Simulation summary

Compound	Space group	Method	Result
NaAg3ZrTe4	P-43m	hybrid DFT (HSE06)	cell volume V (Z = 1) 298.7 Å³
B5P2As2Sb	Imm2	DFT (r2SCAN)	cell volume V (20 atoms) 273.3 Å³
HfZrGeP	R3m	LAK	cell volume V (hexagonal axes, Z = 3) 239.3 Å³
RhCo	P-6m2	DFT (PBEsol)	cell volume V (Z = 1) 24.67 Å³; volume per atom 12.33 Å³
MoW3	Immm	DFT (PBEsol)	cell volume V 124.8 Å³; number of formula units Z 2; volume per atom 15.60 Å³
Ta3Ru2Al	P4/mmm	DFT (PBEsol)	cell volume V (6 atoms) 95.91 Å³; volume per atom 15.99 Å³
ordered WZr0.5Ti0.5N2	P3m1	DFT (r2SCAN)	cell volume V 83.30 Å³; number of atoms in the cell 8
NaTlO2	R-3m	PET-MAD-S 1.6 (machine-learned potential)	cell volume V (hexagonal axes, 12 atoms) 160.6 Å³; volume per atom 13.38 Å³
Gd2S3-type Y2O3	Pnma	DFT (PBEsol)	cell volume V (Z = 4) 250.6 Å³
AgHg2InSe4	I-42m	DFT (r2SCAN)	cell volume V (16 atoms) 460.9 Å³
Y2InGaO6	R3	DFT (PBEsol)	cell volume V (hexagonal axes) 381.6 Å³; number of formula units Z 3; volume per atom 12.72 Å³
GeTe2	C2/c	r2SCAN+rVV10	cell volume V (Z = 4) 419.6 Å³
Ni2PdBi4	C2/m	DFT (r2SCAN)	cell volume V (Z = 2) 320.7 Å³; volume per atom 22.91 Å³
ordered Hf1.5ZrTi0.5C2N	Pmma	DFT (PBEsol)	cell volume V 282.5 Å³; number of atoms in the cell 24
beta1-Ni3Si	-	DFT (PBEsol)	cell volume V (Z = 1) 41.67 Å³
Rb2C6O4Br2·2H2O	P21/c	r2SCAN+rVV10	cell volume V 548.0 Å³; number of atoms in the cell 40; volume per atom 13.70 Å³
PbSi3CGe3	R3m	HSE12	cell volume V (hexagonal axes) 489.7 Å³; number of formula units Z 3
Dy2CuAl3	R-3m	DFT (r2SCAN)	cell volume V (hexagonal axes, Z = 3) 342.7 Å³
ZrTiMnRu	F-43m	DFT (PBEsol)	cell volume V 237.5 Å³; number of atoms in the cell 16
ordered Mo0.5W0.5AlN2	P3m1	DFT (PBEsol)	cell volume V 176.5 Å³; number of atoms in the cell 16
AgPb4O4Cl	P4/n	r2SCAN+rVV10	cell volume V (Z = 2) 415.8 Å³
TaRu3	I4/mmm	DFT (r2SCAN)	cell volume V 232.8 Å³; number of atoms in the cell 16
Ba6IrO2	C2/c	DFT (r2SCAN)	cell volume V 1596 Å³; number of atoms in the cell 36
TaFe2	P63/mmc	revPBE+D3	cell volume V 149.2 Å³; number of formula units Z 4
BaAlGa2Si	I4mm	PET-MAD-S 1.6 (machine-learned potential)	cell volume V (Z = 2) 221.5 Å³
Hf2FeCoNi5	P-1	DFT (r2SCAN)	cell volume V (Z = 1) 114.0 Å³; volume per atom 12.67 Å³
HfTaIr4Zn2	P4/mmm	PET-OMat-S (machine-learned potential)	cell volume V 123.8 Å³; number of formula units Z 1
Pb5Se3Te2	C2/m	GFN1-xTB (tight binding)	cell volume V 549.2 Å³; number of formula units Z 2; volume per atom 27.46 Å³
Rb6K3Rh2O9	P-1	DFT (r2SCAN)	cell volume V (Z = 1) 414.2 Å³
FrLuS2	P63/mmc	hybrid DFT (HSE06)	cell volume V (Z = 2) 229.7 Å³
Fe6Ga2B	P-62m	DFT (PBEsol)	cell volume V (Z = 1) 99.03 Å³
In2Al4N3As3	Cm	DFT (r2SCAN)	cell volume V 418.9 Å³; number of formula units Z 2